According to r2SCAN, rhombohedral BiMgSc$_{2}$O$_{6}$ [R3, #146] has a ΔH$_{f}$ of -2.8 eV/atom.